rhombohedral WTe2 in R3m
functional: r2SCAN+rVV10 and r2SCAN
remark: signs depend on the cell's orientation
piezoelectric strain coefficient (d15): 1.3 pC/N
piezoelectric strain coefficient (d22): -3.8 pC/N
piezoelectric strain coefficient (d31): -0.2 pC/N
piezoelectric strain coefficient (d33): 2.7 pC/N

tetragonal Ba2NiF6(1 0 3) surface in I4/mmm, outermost layer a half-occupied layer of F, subsurface F and F
functional: r2SCAN+U
calculated gap at face: 4.15 eV

orthorhombic Cs2CaCuBr5 in Cmc21
functional: r2SCAN+rVV10
energy above hull: 36 meV/atom
cohesive energy: 3.46 eV/atom
density: 4.09 g/cm³

monoclinic LiInMo2O8 in C2/c
functional: DFT-r2SCAN
elastic constant (C44): 65.3 GPa
elastic constant (C55): 61.7 GPa
elastic constant (C66): 49.2 GPa
elastic constant (C15): 3.8 GPa
elastic constant (C25): -6.2 GPa
elastic constant (C35): 17.9 GPa